Simulation summary

r²SCAN predicts that BaSr2Te3 (P-3m1) has an elastic constant C33 of 53.41 GPa, an elastic constant C44 of 27.59 GPa, a Poisson's ratio (Hill average) of 0.244, a longitudinal speed of sound in a polycrystal of 3.548 km/s, a transverse speed of sound in a polycrystal of 2.064 km/s and an elastic Debye temperature of 199.7 K.
BEEF-vdW gives crednerite (CuMnO2) an elastic constant C33 of 311 GPa, an elastic constant C44 of 28.9 GPa and an elastic constant C66 of 36.4 GPa.
HSE06 gives cesium manganese tribromide (P6_3/mmc) an elastic constant C33 of 36.5 GPa, an elastic constant C44 of 1.1 GPa and an elastic constant C66 of 6.9 GPa. Experimentally, CsMnBr3 (P63/mmc) has a C33 of 39.3 GPa (single crystal, 298 K, ultrasonic phase comparison) and a C44 of 2.9 GPa (single crystal, 298 K, ultrasonic phase comparison).
r²SCAN gives KBiZr2O6 (R3) an elastic constant C33 of 161.0 GPa, an elastic constant C44 of 61.94 GPa, a Poisson's ratio (Hill average) of 0.235, a longitudinal speed of sound in a polycrystal of 5.564 km/s, a transverse speed of sound in a polycrystal of 3.273 km/s and an elastic Debye temperature of 444.2 K.
rVV10 gives TiMo3S6Te2 (P3m1) an elastic constant C33 of 53.42 GPa, an elastic constant C44 of 9.14 GPa and a Poisson's ratio (Hill average) of 0.272.
HSE06 predicts that Sc3SnP2 (P6_3/mmc) has an elastic constant C33 of 164.6 GPa, an elastic constant C44 of 68.22 GPa, a Poisson's ratio (Hill average) of 0.228, a longitudinal speed of sound in a polycrystal of 6.269 km/s, a transverse speed of sound in a polycrystal of 3.721 km/s and an elastic Debye temperature of 447.1 K.
r²SCAN gives SmAlO3 (Pnma) an elastic constant C33 of 408 GPa, an elastic constant C44 of 151 GPa and an elastic constant C66 of 151 GPa.
r²SCAN gives MgScNO (P4/mmm) an elastic constant C33 of 363.4 GPa, an elastic constant C44 of 160.0 GPa, a Poisson's ratio (Hill average) of 0.191, a longitudinal speed of sound in a polycrystal of 9.963 km/s, a transverse speed of sound in a polycrystal of 6.159 km/s and an elastic Debye temperature of 920.5 K.
rVV10 predicts that W3SSe5 (P3m1) has an elastic constant C33 of 50.61 GPa, an elastic constant C44 of 9.79 GPa and a Poisson's ratio (Hill average) of 0.268.
rVV10 predicts that NbSn3S8 (P-3m1) has an elastic constant C33 of 34.65 GPa, an elastic constant C44 of 8.29 GPa, a highest zone-centre vibration of the computed cell of 321.5 cm⁻¹ and a Poisson's ratio (Hill average) of 0.289.
GGA-PBEsol predicts that TiCu3In4 (P4/mmm) has an elastic constant C33 of 119.4 GPa, an elastic constant C44 of 29.20 GPa, a Poisson's ratio (Hill average) of 0.357, a longitudinal speed of sound in a polycrystal of 4.097 km/s, a transverse speed of sound in a polycrystal of 1.930 km/s and an elastic Debye temperature of 251.3 K.
HSE06+D3 predicts that hcp krypton (P6_3/mmc) (at 1.5 gigapascals) has an elastic constant C33 of 16.18 GPa, an elastic constant C44 of 2.93 GPa and a Poisson's ratio (Hill average) of 0.330.